Compound & Symmetry & Functional & Formation energy [eV per atom] \\
\hline
GaSiO3 & P21 & r²SCAN & -2.4 \\